Simulation summary

| formula | space group | theory | result |
|---|---|---|---|
| B1 columbium carbide | - | PET-MAD-S 1.6 (machine-learned potential) | conventional cell volume 91.14 Å³; number of atoms in the cell 8; volume per atom 11.39 Å³ |
| LaSmSiO5 | P21/c | r2SCAN+rVV10 | conventional cell volume (Z = 4) 440.6 Å³; volume per atom 13.77 Å³ |
| Y6Ag4AlGa | C2/m | r2SCAN meta-GGA | conventional cell volume (24 atoms) 569.1 Å³; volume per atom 23.71 Å³ |
| tetragonal niobium monoarsenide | I41md | GGA-PBE | conventional cell volume (Z = 4) 141.8 Å³; volume per atom 17.72 Å³ |